- Co12Ag3Pd (space group #187): EAM (force field) C44 49.17 GPa, ν (Hill average) 0.353, aggregate compressional wave velocity V_P 4.984 km/s, transverse sound velocity v_t of the polycrystalline aggregate 2.378 km/s, Debye temperature derived from elastic moduli 341.9 K
- HfZrCSe (space group #186): PET-MAD-S 1.6 (machine-learned potential) C44 122.0 GPa, ν (Hill average) 0.211, aggregate compressional wave velocity V_P 5.643 km/s, transverse sound velocity v_t of the polycrystalline aggregate 3.415 km/s, Debye temperature derived from elastic moduli 444.8 K